{"compound": "ScZr2Bi", "space_group": "P4/mmm", "method": "r2SCAN+rVV10", "magnetic moment [μB/formula unit]": 0.00}
{"compound": "Al₂Ga₄Mn₆Hf", "space_group": "Immm", "method": "DFT-PBE", "remark": "another spin order may be lower", "magnetic moment [μB/formula unit]": 8.40}
{"compound": "PtLa₂As", "space_group": "I4₁/amd", "method": "DFT-r2SCAN", "magnetic moment [μB/formula unit]": 0.00}
{"compound": "AlS", "space_group": "P-3m1", "method": "DFT-r2SCAN", "magnetic moment [μB/formula unit]": 0.00}
{"compound": "LaTe₅", "space_group": "Cmcm", "method": "r2SCAN+D4", "magnetic moment [μB/formula unit]": 0.00}
{"compound": "RhLaC₂", "space_group": "P4₁", "method": "DFT-HSE06", "magnetic moment [μB/formula unit]": 0.00}
{"compound": "In₆Se₃S₂", "space_group": "P2₁/m", "method": "r2SCAN+rVV10", "magnetic moment [μB/formula unit]": 0.00}
{"compound": "LuBeF5", "space_group": "C2/c", "method": "DFT-r2SCAN", "magnetic moment [μB/formula unit]": 0.00}
{"compound": "Re₂Sc₃Ge₃", "space_group": "P6₃/mcm", "method": "DFT-r2SCAN", "magnetic moment [μB/formula unit]": 0.00}
{"compound": "Zn₂Cr₄CAs", "space_group": "P-3m1", "method": "DFT (LDA)", "remark": "another spin order may be lower", "magnetic moment [μB/formula unit]": 0.82}
{"compound": "Fe₂YbGe₂", "space_group": "I4/mmm", "method": "DFT-PBEsol", "magnetic moment [μB/formula unit]": 2.23}
{"compound": "V₃Tl₂HS₆", "space_group": "P6₃/mcm", "method": "r2SCAN+rVV10", "magnetic moment [μB/formula unit]": 0.00}
{"compound": "CsIF4", "space_group": "I4/mcm", "method": "DFT-HSE06", "magnetic moment [μB/formula unit]": 0.00}
{"compound": "CrSeS", "space_group": "C2/m", "method": "r2SCAN+rVV10", "magnetic moment [μB/formula unit]": 2.2}
{"compound": "ilmenite-type MnMgO₃", "method": "DFT (LDA)", "remark": "not the ground state", "magnetic moment [μB/formula unit]": 3.0}
{"compound": "ThHfN2", "space_group": "R-3m", "method": "DFT-r2SCAN", "magnetic moment [μB/formula unit]": 0.00}
{"compound": "IrCo", "space_group": "R-3m", "method": "DFT-r2SCAN", "magnetic moment [μB/formula unit]": 0.00}
{"compound": "AgCoLaSi₂", "space_group": "I-4m2", "method": "DFT-PBEsol", "remark": "another spin order may be lower", "magnetic moment [μB/formula unit]": 1.02}
{"compound": "CdBiO₂F", "space_group": "P2₁/m", "method": "DFT-r2SCAN", "magnetic moment [μB/formula unit]": 0.00}
{"compound": "Al₉Co₂Sr", "space_group": "P6/mmm", "method": "DFT-r2SCAN", "magnetic moment [μB/formula unit]": 0.00}
{"compound": "AgPt₃O", "space_group": "Pm", "method": "DFT-r2SCAN", "magnetic moment [μB/formula unit]": 0.00}
{"compound": "AlWO4", "space_group": "Pmn21", "method": "DFT-PBEsol", "magnetic moment [μB/formula unit]": 0.00}
{"compound": "YPr₇Cs₂₄Sb₁₆O₄₈", "space_group": "P-3m1", "method": "DFT-r2SCAN", "remark": "4f moments left out", "magnetic moment [μB/formula unit]": 0.00}
{"compound": "MnCu₂SiSe₄", "space_group": "I-42m", "method": "DFT-HSE06", "remark": "other calculations of this phase find no net moment", "magnetic moment [μB/formula unit]": 5.00}